| compound | space group | system | functional | remark | result |
|---|---|---|---|---|---|
| Cs2LiCr3F12 | R-3m | - | r2SCAN+U | - | hole eff. mass (ab plane) 12 m_0; c-axis hole effective mass 45 m_0 |
| MgIn2(BO3)2 | P-1 | - | r²SCAN | - | bulk modulus B 77.6 GPa |
| Pb2PtO4 | Pbam | - | HSE06 | - | calculated band gap 1.11 eV |
| Ge3Te2Se | P3m1, trigonal | (10-10) slab, outermost layer a half-occupied layer of GeSe, subsurface GeTe, from the bulk band edges | r2SCAN+rVV10 | - | surface IP 4.69 eV |
| SrRuFeO6 | P312, trigonal | (11-20) slab, 5.0 Å thick film | HSE06 | - | surface electron affinity χ 4.95 eV |
| V6Mo3Ti2Cr | Immm | - | PBEsol | - | density of states within about 0.4 eV of the Fermi energy 1.337 states/eV per atom; arithmetic mean of the Voigt and Reuss shear moduli 41.96 GPa; Hill-averaged Young's modulus 117.7 GPa; maximum zone-centre vibrational frequency of the computational cell 286.5 1/cm; ΔH_mix relative to V2MoCr (Fm-3m) and V2MoTi (Fm-3m) 1.700 meV/atom; ν_VRH 0.403 |
| gallium nitride | - | silver at an interstitial site, at the chemical potential limit most favorable to the defect | r2SCAN with HSE06 band edges | further charges may be stable | defect formation energy at the valence band maximum (q = +1) 5.20 eV; defect formation energy at the valence band maximum (q = 0) 8.37 eV |
| Zn3SbI3 | Pm, monoclinic | - | r²SCAN | - | static dielectric constant 9.3 |
| digallium pentatelluride | I4/m, tetragonal | +0.75% axial strain in the [100] direction | LDA | - | strain energy 0.252 meV/atom; σ (uniaxial, tension positive) 0.358 GPa |
| MgGeZn2O4 | Pmm2, orthorhombic | - | r2SCAN+rVV10 | - | E_form -1.74 eV atom⁻¹ |
| YZrN2 | R-3m, rhombohedral | - | r2SCAN, from the Fermi surface | - | average Drude plasma frequency 6.07 eV |
| Sr2Ir3Sn5 | Ibam, orthorhombic | - | r²SCAN | - | n(Ir 5d) per atom summed over filled states 8.3; occupied Ir 5d band center relative to the Fermi level -2.59 eV; n(Sn 5s) per atom summed over filled states 1.5; occupied Sn 5s band center relative to the Fermi level -7.76 eV; n(Sn 5p) per atom summed over filled states 2.8; occupied Sn 5p band center relative to the Fermi level -3.28 eV |
| Ba2InWO6 | I4/mmm | - | r2SCAN+U | - | volume per atom 14.2 Å3/atom |
| Cs5Ce2F12 | C2/m, monoclinic | - | r2SCAN+U | - | n(Cs 5p) per atom summed over filled states 5.9; occupied Cs 5p band center relative to the Fermi level -8.13 eV; n(Ce 5d) per atom summed over filled states 1.1; occupied Ce 5d band center relative to the Fermi level -4.99 eV; n(Ce 4f) per atom summed over filled states 0.9; occupied Ce 4f band center relative to the Fermi level -1.63 eV |
| ScMo2N3 | P-1, triclinic | - | r²SCAN | - | volume per atom 10.4 Å3/atom |
| Ca3C3Se | P-6m2, hexagonal | - | r²SCAN | - | stiffness coefficient c11 115 GPa; stiffness coefficient c12 64.2 GPa; stiffness coefficient c13 19.7 GPa; stiffness coefficient c33 136 GPa; stiffness coefficient c44 29.1 GPa |
| junction between PbTiO3 and SrSnO3, pseudomorphic on NdScO3(001) | - | - | a dielectric-dependent hybrid + SOC | - | Ev(PbTiO3) - Ev(SrSnO3) 1.80 eV; calculated band gap Eg of PbTiO3 2.33 eV; calculated band gap Eg of SrSnO3 4.41 eV |
| YCuBN | P4/nmm, tetragonal | - | r²SCAN | - | plasma frequency ωp 5.09 eV; root-mean-square Fermi velocity 6.34 ×10⁵ m/s; figure of merit ρ0λ 12.3 ×10⁻¹⁶ Ω m²; smallest principal plasma frequency 3.57 eV; largest principal plasma frequency 5.70 eV; resistivity scaling figure of merit ρλ for the best axis 9.90 ×10⁻¹⁶ Ω m² |
| BeIn2Cl4 | I-42m, tetragonal | - | r2SCAN+rVV10 shifted to the HSE06 gap | - | long-wavelength refractive index 3.19; optical permittivity ε_opt 10.2; long-wavelength Δn 2.435; birefringence (λ = 589 nm) 0.333; photon energy at which the direct absorption coefficient reaches 1 μm⁻¹ 0.58 eV; calculated absorption onset relative to the band gap 0.00 eV |
| sinoite (disilicon dinitride oxide) | - | chlorine-for-oxygen substitution, at the chemical potential limit most favorable to the defect | r2SCAN with HSE06 band edges | further charges may be stable | defect formation energy at the valence band maximum (q = 0) 3.86 eV; defect formation energy at the valence band maximum (q = -1) 7.04 eV |
| Ba2(CN2)F2 | P-3m1 | - | r²SCAN | - | electron effective mass m* 0.63 m_0 |
| TaCrAlC | P-6m2, hexagonal | (11-20) slab, 7.4 Å thick film | r2SCAN+rVV10 | - | net magnetic moment μ 0.55 μ_B/atom |
| SrAs2P | C2/m, monoclinic | - | r²SCAN | - | net magnetic moment μ 0.00 μ_B/atom |
| Hf6RuGa2 | P-62m, hexagonal | - | r²SCAN | - | shear modulus G 60 GPa; elastic modulus 156 GPa |